DFT results

Formula  Symmetry  System  Method  Result
SnSrGeO5 (130)  C2/c, #15  outermost layer 2 O, subsurface O, from the bulk band edges  r²SCAN  surface ionization energy 7.43 eV
NASICON-type calcium titanium phosphate (10-14)  -  outermost layer O, subsurface Ti2O3, O and PO, from the bulk band edges  r²SCAN  surface ionization energy 7.87 eV
ZrHfS2Se2  -  ultrathin sheet  r²SCAN  ionization potential 6.22 eV
KAg3Te2  C2/m  (100) surface, 15.7 Å film  HSE  surface ionization energy 4.27 eV
KLaSSe  R3m  (11-20) surface, 8.6 Å film  r2SCAN+SOC  surface ionization energy 4.65 eV
Na2Ta4O11  R-3c  (11-20) surface, ending in 2 O (out of TaO2) over half a plane of O, 2 Ta, 2 O, Ta (out of TaO2) and 2 O, from the bulk band edges  r²SCAN  surface ionization energy 7.68 eV
Mn3Na2Cl8 (10-11)  R-3m, #166  outermost layer Cl, subsurface Cl and 2 Mn, from the bulk band edges  HSE  surface ionization energy 7.66 eV
PuOF  P4/nmm  (100) surface, 9.8 Å film  r²SCAN  surface ionization energy 2.02 eV
Nb2LiNaTe4 (010)  Pnnm, #58  -  r2SCAN+rVV10  surface ionization energy 1.84 eV
diiridium trisulfide (010)  Pbcn, #60  9.0-Å-thick slab  mBEEF  surface ionization energy 5.61 eV
ZnSrBaAs2 (010)  Cmc2_1, #36  outermost layer Ba, subsurface As, from the bulk band edges  r2SCAN+rVV10  surface ionization energy 2.53 eV
Rb2CsSiF7 (110)  P4/mbm, #127  outermost layer half a layer of Cs2F2, subsurface Rb, from the bulk band edges  r²SCAN  surface ionization energy 5.83 eV
In2Cu2SeS3 (20-1)  C2, #5  outermost layer Cu, subsurface Se, from the bulk band edges  r²SCAN  surface ionization energy 5.10 eV
Mg2SeS (10-17)  R-3m, #166  outermost layer half a layer of Se, subsurface Mg, from the bulk band edges  r²SCAN  surface ionization energy 5.70 eV
AuYSrSe3 (010)  P2_1/m, #11  10.2-Å-thick slab  HSE12  surface ionization energy 6.04 eV
Hg3STe2  Cmc21  (010) surface, 7.7 Å film  HISS  surface ionization energy 5.81 eV